We ran PBEsol on Co2ZrIn in Fm-3m, #225 and found that its volume of the conventional unit cell (Z = 4) is 236.8 Å³. When ordered In0.125Ga0.375Al0.5Sb0.875As0.125 in P1, #1 is calculated with PET-OMAD-S (machine-learned potential), the volume of the conventional unit cell (16 atoms) is 459.8 Å³ and the volume per atom is 28.74 Å³. When Co3Al2B2 in Cmmm, #65 is calculated with r²SCAN, the volume of the conventional unit cell is 134.1 Å³, the number of formula units Z is 2 and the volume per atom is 9.576 Å³. When Sr6ScRu2O12 in C2/m, #12 is calculated with r²SCAN, the volume of the conventional unit cell (42 atoms) is 591.4 Å³ and the volume per atom is 14.08 Å³. We ran r²SCAN on Mn2AsTe in P-6m2 and found that its volume of the conventional unit cell (4 atoms) is 83.40 Å³. We ran PBEsol on ScPt3Al2 in P4/mmm, #123 and found that its volume of the conventional unit cell (Z = 1) is 91.56 Å³ and its volume per atom is 15.26 Å³. We ran PBEsol on NiZnSi in P42/mmc, #131 and found that its volume of the conventional unit cell (Z = 2) is 82.04 Å³ and its volume per atom is 13.67 Å³. We ran r²SCAN on Al2CN in P-4m2 and found that its volume of the conventional unit cell is 45.04 Å³ and its number of atoms in the cell is 4. We ran PET-OMAD-S+D3(BJ) (machine-learned potential) on Rb2SbSeCl5 in I4mm, #107 and found that its volume of the conventional unit cell (18 atoms) is 486.2 Å³. When Sr3Sc2MoO9 in C2/m, #12 is calculated with r²SCAN, the volume of the conventional unit cell (60 atoms) is 781.2 Å³ and the volume per atom is 13.02 Å³. When RbCoGaF6 in P-31c, #163 is calculated with PBEsol, the volume of the conventional unit cell is 291.7 Å³, the number of formula units Z is 2 and the volume per atom is 16.21 Å³. When YbIrF6 in Fm-3m is calculated with r²SCAN, the volume of the conventional unit cell (Z = 4) is 567.7 Å³.